formula; symmetry; functional; resistivity–mean free path product along the worst axis [×10⁻¹⁶ Ω m²]
CaY4Se5; I4/m; DFT (r2SCAN); 17.0
La2PtAl6Si4; R-3m; DFT (r2SCAN); 72.9